Computed values

According to DFT-r2SCAN, orthorhombic CsPdRuF₆ (space group #74) has a volume of the unit cell (Z = 4) of 615.2 Å³.

According to SevenNet-l3i5 (machine-learned potential), cubic MnAl (space group #221) has a volume of the unit cell (2 atoms) of 25.61 Å³.

At the r2SCAN+rVV10 level, 3R-TaS₂ shows a volume of the unit cell (hexagonal axes) of 176.7 Å³ and a number of formula units Z of 3.

At the optB86b-vdW level, triclinic (PHICl)(PHI₂) (space group #1) shows a volume of the unit cell (8 atoms) of 209.1 Å³.

According to DFT-PBEsol, tetragonal Sr₂HfTiO₆ (space group #83) has a volume of the unit cell of 126.9 Å³ and a number of formula units Z of 1.

According to DFT-PBEsol, trigonal SnP (space group #164) has a volume of the unit cell (4 atoms) of 98.61 Å³ and a volume per atom of 24.65 Å³.

At the DFT-r2SCAN level, ZrNb2Sn (space group Cmcm) shows a volume of the unit cell of 328.8 Å³ and a number of formula units Z of 4.

According to WC, cubic Pd (space group #227) has a volume of the unit cell (24 atoms) of 373.7 Å³ and a volume per atom of 15.57 Å³.

At the DFT-r2SCAN level, Ba3Au2Zn2As4 (space group P-3m1) shows a volume of the unit cell (11 atoms) of 289.4 Å³.

At the PBEsol0 level, triclinic MgCdHgSeTe₂ (space group #1) shows a volume of the unit cell of 187.4 Å³ and a number of atoms in the cell of 6.

According to DFT-r2SCAN, monoclinic GdBi₃O₆ (space group #13) has a volume of the unit cell of 351.4 Å³ and a number of formula units Z of 2.

According to PBE+D3(BJ), Sb3As5O12 (space group P1) has a volume of the unit cell (Z = 1) of 327.0 Å³.

According to DFT-PBEsol, hexagonal VGaO₃ (space group #194) has a volume of the unit cell (Z = 2) of 102.8 Å³.

At the MACE-MPA-0 (machine-learned potential) level, orthorhombic IrCuAl (space group #47) shows a volume of the unit cell (9 atoms) of 148.4 Å³.

At the PBE+D3(BJ) level, trigonal PtPI (space group #156) shows a volume of the unit cell (3 atoms) of 63.25 Å³ and a volume per atom of 21.08 Å³.

At the rVV10 level, trigonal HfZrTiTe₆ (space group #149) shows a volume of the unit cell of 272.6 Å³ and a number of atoms in the cell of 9.

According to DFT-r2SCAN, tetragonal BaSrAg₂O₄ (space group #139) has a volume of the unit cell of 253.6 Å³, a number of atoms in the cell of 16 and a volume per atom of 15.85 Å³.

According to DFT-r2SCAN, hexagonal LuPdZn (space group #189) has a volume of the unit cell of 166.9 Å³ and a number of formula units Z of 3.

According to PET-OMAD-S+D3(BJ) (machine-learned potential), monoclinic Sn₄S₆TeSe (space group #6) has a volume of the unit cell of 269.4 Å³, a number of formula units Z of 1 and a volume per atom of 22.45 Å³.

According to DFT-PBEsol, orthorhombic Sr₂Pt₂Sn (space group #71) has a volume of the unit cell (Z = 2) of 244.1 Å³ and a volume per atom of 24.41 Å³.

According to r2SCAN-L, tetragonal KAg₂SbSe₄ (space group #121) has a volume of the unit cell of 463.5 Å³ and a number of formula units Z of 2.

According to DFT-PBE, NiS (space group Cmc21) has a volume of the unit cell of 128.7 Å³ and a number of formula units Z of 4.

According to PW91, rhombohedral NaBiS₂ (space group #166) has a volume of the unit cell (hexagonal axes, Z = 3) of 292.9 Å³.

According to r2SCAN+rVV10, RbMn4AsSe3 (space group Cmcm) has a volume of the unit cell (Z = 4) of 985.7 Å³.

According to r2SCAN+rVV10, tetragonal ZrAlSe (space group #129) has a volume of the unit cell of 118.4 Å³ and a number of formula units Z of 2.

According to DFT-HSE06, Y2RhSi2 (space group P4/mbm) has a volume of the unit cell of 189.7 Å³ and a number of formula units Z of 2.

According to r2SCAN+SOC, GeSn2 (space group P3m1) has a volume of the unit cell of 373.7 Å³ and a number of formula units Z of 4.

At the DFT (LDA) level, RuVO4 (space group Cmmm) shows a volume of the unit cell (12 atoms) of 116.1 Å³.

At the DFT-r2SCAN level, tetragonal Sc₄CuAl₃ (space group #123) shows a volume of the unit cell (Z = 1) of 150.1 Å³.

At the DFT-PBEsol level, Ag6AsPO8 (space group R3) shows a volume of the unit cell (hexagonal axes) of 663.4 Å³ and a number of atoms in the cell of 48.

According to DFT-r2SCAN, orthorhombic TaW₂Ge (space group #40) has a volume of the unit cell (16 atoms) of 252.0 Å³ and a volume per atom of 15.75 Å³.

At the SevenNet-0 (machine-learned potential) level, hexagonal PdAg (space group #187) shows a volume of the unit cell (Z = 1) of 33.24 Å³.